DFT results

crystal  symmetry  measured  method  result
TaTiMo  P3m1  -  PET-OMat-S (machine-learned potential)  lowest optical phonon at the zone centre (negative if imaginary) 159.9 cm⁻¹
Pt  -  C44 = 76.5 GPa (single crystal, 300 K)  LDA  elastic constant C44 85.65 GPa